Within HSE, Fe6BSi2 in P-62m, no. 189 is found to have a V/N of 11.0 A^3/atom.

Within PET-MAD-S 1.6 (machine-learned potential), the (10-11) surface plane of ScPd3Au3 in R-3, no. 148 (11.8 Å thick film) is found to have a γ_surf of 1.38 J/m^2.

Zr2Pt3Si4 in Cmce was studied in r²SCAN, where its formation energy per atom equals -0.90 eV per atom.

Zn2PtO4 in Imma, no. 74 (T = 300 K) was studied in r²SCAN, where its lattice thermal conductivity equals 20 W m⁻¹ K⁻¹, its isotopically pure lattice thermal conductivity equals 20 W m⁻¹ K⁻¹, its κ_lat (grain size 100 nm) equals 8.7 W m⁻¹ K⁻¹, its phononic thermal diffusivity equals 7.0 mm²/s, its heat capacity at constant volume (Cv) equals 2.85 MJ/(m³ K) and its anharmonic phonon line width in % of frequency (heat-capacity-weighted average) equals 1.5.

Within r²SCAN, KHfON in Pca21, no. 29 is found to have an electron mass parallel to the c-axis of 0.44 mₑ, an electron mass parallel to the a-axis of 0.83 mₑ and an effective electron mass in the b direction of 1.5 mₑ.

Mg3Rh4Sn in P4/mmm, no. 123 was studied in r²SCAN, where its Mg–Rh nearest-neighbor distance equals 2.70 angstrom and its Rh–Sn nearest-neighbor distance equals 2.70 angstrom.

Ag2GaBTe4 in I-4, no. 82 was studied in strained cells' stresses (r2SCAN), where its AMSET input longitudinal modulus equals 80 GPa.

Pd3Ag2Sb in Cmmm, no. 65 was studied in PBEsol+DMFT, where its maximum PM-phase persistent d-shell moment equals 0.015 μ_B, its maximum equal-time d-shell moment equals 0.651 μ_B and its quasiparticle mass enhancement 1/Z equals 1.020.

Within r²SCAN, TiRuPtGa in I-4m2, no. 119 is found to have an ε2 at 3 eV excluding the intraband (Drude) term of 29 and an ε2 at 5 eV excluding the intraband (Drude) term of 8.2.

Within r²SCAN, PuAl4 in Imma, no. 74 is found to have a dNN(Al–Al) of 2.61 angstrom and a Pu–Al nearest-neighbor distance of 3.04 angstrom.

Within r2SCAN+D3(BJ), a sheet of TiSnTaS6 in Cm (1 layer) is found to have a cleaving energy of 0.37 J/m^2.

Cr2VNb2N5 in P-1, no. 2 (C2/m ordered phase) was studied in r²SCAN, where its V/N equals 9.7 A^3/atom.

Within r²SCAN, RbTl2Ga3F12 in R-3m, no. 166 is found to have an ab-plane hole mass of 13 mₑ and an effective mass of holes in the c direction of 38 mₑ.

Ba2HgS5 in Pnma, no. 62 was studied in r2SCAN+rVV10, where its effective electron mass in the b direction equals 0.50 mₑ, its electron mass parallel to the c-axis equals 1.5 mₑ and its electron mass parallel to the a-axis equals 2.4 mₑ.

C12H14N2O3S in P-1, no. 2 was studied in r2SCAN+rVV10, where its effective mass of electrons at an angle of 20° to the normal of the (100) plane equals 2.4 mₑ and its effective electron mass along a direction 18° from [010] equals 3.9 mₑ.

The (10-10) surface plane of Sc2Al in P63/mmc, no. 194 (terminated by a half-occupied layer of Sc, with ScAl beneath) was studied in r²SCAN, where its γ_surf equals 1.50 J/m^2.

BaCaBi in I4/mmm, no. 139 was studied in r2SCAN+rVV10, where its absolute value of eQV_zz/h at the calcium nucleus equals 0.731 MHz, its Ca NQR frequency ν_NQR (highest line) equals 0.156 MHz, its electric field gradient (EFG) Vzz at bismuth nuclei equals 0.34 ×10²¹ V/m², its (Vxx − Vyy)/Vzz at the Bi site equals 0.00, its absolute value of eQV_zz/h at the bismuth nucleus equals 3.45 MHz and its Bi NQR frequency ν_NQR (highest line) equals 0.576 MHz.

FeCoIr4 in Cmc21, no. 36 was studied in r²SCAN, where its bare plasma frequency ωpl equals 3.48 eV, its rms electron group velocity at EF equals 2.52 ×10⁵ m/s, its resistivity–mean free path product (ρλ) equals 11.9 ×10⁻¹⁶ Ω m², its lowest plasma frequency ωp equals 1.72 eV, its max. plasma freq. equals 5.25 eV and its electrical resistivity times electron mean free path (ρ·λ) for transport along the best axis equals 5.92 ×10⁻¹⁶ Ω m².

Within BEEF-vdW, CsCl-type cesium bromide is found to have a lattice parameter along the a axis of 4.459 angstrom. In experiments on it, a = 4.29 Å (CsCl type).

Ti4Ni5Cu in P4/mmm, no. 123 was studied in r²SCAN, where its ε2 at 3 eV excluding the intraband (Drude) term equals 22 and its ε2 at 5 eV excluding the intraband (Drude) term equals 9.2.

Ni3PtAl4 in P4/mmm, no. 123 was studied in r²SCAN, where its DOS at EF with SOC equals 0.39 per eV per atom and its cohesive energy including spin-orbit coupling equals 4.89 eV per atom.

Pb4La4Ti7O24 in P1 was studied in r2SCANh, where its formation energy per atom equals -3.09 eV per atom.

Electrons in SrGaSbO in P63mc, no. 186 was studied in r2SCAN with spin–orbit coupling, where its thermopower S with 1e+18 carriers/cm³ at 300 K equals -532 μV/K, its thermopower S with 1e+19 carriers/cm³ at 300 K equals -336 μV/K, its thermopower S with 1e+20 carriers/cm³ at 300 K equals -156 μV/K and its thermopower S with 1e+21 carriers/cm³ at 300 K equals -47 μV/K.

BaFeTeO6 in P312, no. 149 was studied in r2SCAN+U, where its total magnetic moment per atom equals 0.44 μB/atom.

Within r2SCAN+rVV10, Cs2Hg3Se4 in Ibam, no. 72 is found to have an avg. Bader charge (Cs) of 0.80 e, an avg. Bader charge (Hg) of 0.37 e and an avg. Bader charge (Se) of -0.68 e.

A missing O atom in lanthanum calcium oxyborate (Ca4LaO(BO3)3) in Cm, no. 8 (at (0.17, 0, 0.08), Wyckoff 2a) was studied in r2SCAN with HSE06 band edges, where its (2+/1+) charge transition level above the VBM equals 2.89 eV, its (2+/1+) charge transition level below the CBM equals 3.17 eV, its (1+/0) charge transition level above the VBM equals 4.58 eV, its (1+/0) charge transition level below the CBM equals 1.48 eV, its (0/1−) charge transition level above the VBM equals 5.39 eV and its (0/1−) charge transition level below the CBM equals 0.67 eV.

Within r²SCAN, In2AlCrS6 in C2/c, no. 15 is found to have a Neel temperature of 27 K, a mean-field ordering temperature of 81 K, a θCW of 70 K, a width of the magnon spectrum of 28 meV, a maximum spin wave speed c_max of 1.7 km s⁻¹ and a velocity of the slowest spin waves of 0.80 km s⁻¹.

Within r2SCAN+rVV10, Pu2SnCl8 in C2/m, no. 12 is found to have an avg. Bader charge (Pu) of 2.06 e, an avg. Bader charge (Sn) of 1.36 e and an avg. Bader charge (Cl) of -0.68 e.

Hf2Zr2N3 in I4/mmm, no. 139 was studied in GGA-PBEsol, where its C33 equals 413.0 GPa, its C44 equals 127.3 GPa, its VRH Poisson's ratio equals 0.294, its vL (polycrystal) equals 6.013 km s⁻¹, its transverse acoustic velocity vT in polycrystalline form equals 3.250 km s⁻¹ and its Debye characteristic temperature from elastic data equals 455.9 K.

Within r²SCAN, LaPtIn in P-62m, no. 189 is found to have a reflectivity at 450 nm of 47 %, a reflectivity at 550 nm of 50 %, a reflectivity at 633 nm of 54 % and a reflectivity at 650 nm of 54 %.

A neutral missing Se atom in AsSe2 in C2, no. 5 (Se-rich growth conditions, 4c site at fractional coordinates (0.09, 0.37, 0.57)) was studied in r2SCAN+rVV10, where its formation energy before relaxation equals 1.61 eV and its total magnetic moment change ΔM equals 0.0 μ_B.

Within r²SCAN, a (100) film of WRh2Co (thickness ≈ 8 Å, indexed as {0001} in the underlying hexagonal cell, Mo substituted for the outermost Co) (remark: doubtful) is found to have a work function Φ of 5.24 eV.